Compound & Symmetry & Case & Method & E$_{vac}$ − E$_{CBM}$ [eV] \\
\hline
LaGaTiO5 & C2/c & (100) surface, ending in O over O and LaGaTiO, from the bulk band edges & HSE06 & 2.72 \\
Ag3 As1 S4 (100) & P-43n & terminated by half a plane of Ag over 2 S, from the bulk band edges & HSE06 & 4.55 \\